Simulation summary

[DFT-HSE06] HoAsO4 (space group I41/amd), Ce on Ho's site (remark: 4f levels left out): transition level above valence band (+1/0) = 2.69 eV, transition level below conduction band (+1/0) = 3.38 eV, transition level above valence band (0/-2) = 5.54 eV, transition level below conduction band (0/-2) = 0.54 eV
[r2SCAN+SOC] CaCu2S2 (space group P-3m1): undoped Seebeck coefficient with scattering by density of states (900 K) = -890 μV/K
[r2SCAN+rVV10] BiSeAt (space group P3m1): volume = 35.5 Å³ per atom
[r2SCAN+rVV10] Ga2SnBi (space group P21/m): mean Bader charge (Ga) = -0.01 e, mean Bader charge (Sn) = 0.06 e, mean Bader charge (Bi) = -0.03 e